Simulation summary

## VRuCoAl [P4mm]
PET-OMat-S (machine-learned potential) results
unit cell volume: 51.08 Å³
number of atoms in the cell: 4